## Zn3Al2Te6 in C2
r2SCAN+rVV10 results
volume: 29.6 Å³ per atom

## CdPb2HgS3Se in Pm
MACE-MPA-0 (machine-learned potential) results
volume: 31.3 Å³ per atom